Calculated properties

[r2SCAN+rVV10 with HSE06 band edges] CaZn2Sb2 (P-3m1), Zn vacancy, in the growth that favours it most: energy of formation for net charge 0 with the electron chemical potential at the VBM = 0.61 eV, energy of formation for net charge -1 with the electron chemical potential at the VBM = 0.62 eV, energy of formation for net charge -2 with the electron chemical potential at the VBM = 0.66 eV
[HSE] RbSmSe2 (R-3m), negative charge carriers (e⁻): maximum PF/τ at room temperature = 12 ×10¹⁰ W/(m K² s), maximum PF/τ at 600 K = 33 ×10¹⁰ W/(m K² s), maximum PF/τ at 900 K = 59 ×10¹⁰ W/(m K² s)
[HSE] KNiO2 (C2/m), temperature: 300: fractional four-phonon scattering rate Γ_4/Γ_tot of heat-carrying phonons at room temperature from the HSE06 Boltzmann transport equation (BTE) = 17.4 %, HSE06 BTE mean free path Λ_50 at 50% thermal conductivity accumulation at room temperature = 7.7 nm
[rVV10] La4HF3Cl8 (Imm2), at 0.5 GPa: theoretical bandgap energy = 3.71 eV
[r2SCAN+D3(BJ)] NaH4WNS4 (I-4): atomic volume = 18.3 Å³/atom
[r²SCAN] Zr2RhIn (P4/mmm): mean Bader charge on zirconium atoms = 1.22 e, mean Bader charge on rhodium atoms = -1.57 e, mean Bader charge on indium atoms = -0.86 e
[r2SCAN+rVV10 shifted to the HSE06 gap] KTl2SbCl6 (R3): direct absorption onset at α = 1 μm⁻¹ = 3.96 eV, theoretical absorption onset energy minus bandgap = 0.05 eV, direct absorption onset at α = 10 μm⁻¹ = 4.35 eV, 589 nm absorption coefficient due to k-conserving transitions = 0.00 per μm, limiting efficiency of a 0.5-micrometre-thick solar cell based on the direct absorption spectrum = 0.0 %
[r²SCAN] W3Mo2 (R-3m): atomic volume = 15.9 Å³/atom
[r2SCAN with HSE06 band edges] wurtzite BP (P63mc), B on P's site (remark: further charges may be stable): number of unpaired electrons in the -1 charge state = 1, number of unpaired electrons in the -2 charge state = 0.00
[r²SCAN] CaTaCu2As3 (C2): formation energy from the elements = -0.50 eV/atom
[r²SCAN] CaYON (P4/mmm): highest polar LO phonon frequency = 571 cm-1
[r2SCAN+U] U2CmO6 (Cc): nearest-neighbour U–O distance = 2.09 Å, nearest-neighbour distance d(Cm–O) = 2.40 Å
[r2SCAN shifted to the HSE06 gap] ZnBeS2 (P3m1): refractive index extrapolated to infinite wavelength = 2.25, high-frequency dielectric constant = 5.07, real part of the complex refractive index at 589 nm = 2.32, long-wavelength Δn = 0.053, 589 nm birefringence = 0.060, Abbe coefficient = 27
[r²SCAN] amorphous Mo72Al28 (remark: a learned potential made the glass; some cells are partly ordered): density = 8.09 g/cm^3
[r²SCAN] La6C2O2N (C2/m): elastic stiffness constant C46 = 1.5 GPa
[HSE] Sr2Mn2O4Se (Pnma): theoretical min. direct gap = 2.87 eV